Calculated properties

* a-Se-Te-Ge (10 at.% Te and 5 at.% Ge, balance Se): r²SCAN with HSE06's shift (remark: a learned potential made the glass; this method failed a lab check: Tauc gap, between like materials) calculated Tauc band gap 1.380 eV
* a-Ge-Se-Te (40 at.% Se and 11 at.% Te, balance Ge): r²SCAN with HSE06's shift (remark: a learned potential made the glass; this method failed a lab check: Tauc gap, between like materials) calculated Tauc band gap 0.679 eV
* amorphous silicon aluminum oxide (Al/(Si+Al) = 0.39): r²SCAN with HSE06's shift (remark: a learned potential made the glass) calculated Tauc band gap 6.426 eV, refractive index at a wavelength of 633 nm 1.515
* amorphous Hf43Y36Al21 oxynitride with 43% N: r²SCAN with HSE06's shift (remark: a learned potential made the glass) calculated Tauc band gap 3.533 eV, refractive index at a wavelength of 633 nm 2.272
* amorphous silicon titanium boron germanium oxide (Ti/(Si+Ti+B+Ge) = 0.25, B/(Si+Ti+B+Ge) = 0.14, Ge/(Si+Ti+B+Ge) = 0.09): r²SCAN with HSE06's shift (remark: a learned potential made the glass) calculated Tauc band gap 4.822 eV, refractive index at a wavelength of 633 nm 1.652
* a-Sb-Se-Si-Te (28 at.% Se, 19 at.% Si and 10 at.% Te, balance Sb): r²SCAN with HSE06's shift (remark: a learned potential made the glass; this method failed a lab check: Tauc gap, between like materials) calculated Tauc band gap 0.675 eV
* amorphous Si81Al19 oxynitride with 50% N: r²SCAN with HSE06's shift (remark: a learned potential made the glass) calculated Tauc band gap 5.270 eV, refractive index at a wavelength of 633 nm 1.775
* a-ITZO (Sn:In:Zn = 42:37:21): r²SCAN with HSE06's shift (remark: a learned potential made the glass) calculated Tauc band gap 2.07 eV, refractive index at a wavelength of 633 nm 2.104
* a-Te-Ge-Sb (21 at.% Ge and 18 at.% Sb, balance Te): r²SCAN with HSE06's shift (remark: a learned potential made the glass; this method failed a lab check: Tauc gap, between like materials) calculated Tauc band gap 0.583 eV